At the DFT-HSE06 level, Ga-site Ce in monoclinic Ga2O3 (Wyck. 4i, x/a = 0.34, y/b = 0, z/c = 0.19) (remark: further charges may be stable) shows a zero-phonon line for hole capture in charge state 0 of 3.23 eV, a relaxation energy for hole capture in charge state 0 of 1.09 eV, an average phonon energy for hole capture in charge state 0 of 73 meV, a Huang–Rhys factor (lower bound) for hole capture in the 0 charge state of 15.1, a classical energy barrier for hole capture by multiphonon emission at charge 0 of 1.05 eV and a PL band maximum ħω_max for radiative capture of a VBM hole in charge state 0 of 2.14 eV.
According to DFT-r2SCAN, the BaSnO2 (001) surface [P21/c] (O termination above Ba2Sn2O2, from the bulk band edges) has a surface electron affinity of 1.56 eV.